Calculated properties

Task: estimate the PET-MAD-S 1.6 (machine-learned potential) result for rhombohedral SrZrBi2 (R-3m).
Answer: unit cell volume (hexagonal axes) 386.5 Å³, number of atoms in the cell 12 and volume per atom 32.21 Å³

Task: estimate the PBEsol, at 300 K with vibrations, on the crystal relaxed again in that result for filled skutterudite PrFe4P12.
Answer: unit cell volume (Z = 2) 467.5 Å³

Q: What does r2SCAN+rVV10 give for ZnGa2GeAs4 (I-4)?
A: The unit cell volume (Z = 2) is 358.1 Å³ and the volume per atom is 22.38 Å³.

Task: estimate the LDA result for cubic Fe3Li (Pm-3m).
Answer: unit cell volume (4 atoms) 40.49 Å³

Task: estimate the r2SCAN result for cubic MgIr2Si (Fm-3m).
Answer: unit cell volume (Z = 4) 213.6 Å³

Task: estimate the PBEsol result for rhombohedral AgTi4 (R-3m).
Answer: unit cell volume (hexagonal axes, Z = 3) 250.2 Å³

Task: estimate the WC result for Cd2SiO4 (I4/mmm).
Answer: unit cell volume 147.6 Å³, number of formula units Z 2 and volume per atom 10.55 Å³

Task: estimate the r2SCAN result for rhombohedral Y3Pd8In (R3m).
Answer: unit cell volume (hexagonal axes) 662.8 Å³ and number of formula units Z 3

Task: estimate the MACE-MPA-0 (machine-learned potential) result for EuGe2-type calcium disilicide.
Answer: unit cell volume (Z = 1) 63.47 Å³

Task: estimate the r2SCAN+rVV10 result for hexagonal molybdenum monoarsenide (P-6m2).
Answer: unit cell volume (Z = 1) 32.15 Å³

Task: estimate the LDA result for rhombohedral Rb2O6IBr (R3m).
Answer: unit cell volume (hexagonal axes) 489.3 Å³ and number of formula units Z 3

Task: estimate the HSE06+D3 result for ScSnSbS5 (P21/m).
Answer: unit cell volume 1410 Å³, number of atoms in the cell 64 and volume per atom 22.03 Å³

Task: estimate the r2SCAN result for orthorhombic CdSnSTe (Pmm2).
Answer: unit cell volume (Z = 1) 113.3 Å³ and volume per atom 28.33 Å³

Task: estimate the PET-OMAD-S (machine-learned potential) result for indium antimonide.
Answer: unit cell volume 276.8 Å³, number of atoms in the cell 8 and volume per atom 34.60 Å³

Task: estimate the vdW-DF-cx result for trigonal NbWAl10 (P312).
Answer: unit cell volume (Z = 1) 188.4 Å³

Q: What does PBE give for SrFe5P3 (Cmcm)?
A: The unit cell volume (36 atoms) is 493.2 Å³ and the volume per atom is 13.70 Å³.